Computed values

crystal; symmetry; system; functional; result
RuCu2Al; F-43m; -; HSEsol; calculated band gap 0.00 eV
MnV4O12; C2; at 300 kelvin; r2SCAN+U; cubic forces at classical thermal displacements percent of harmonic 15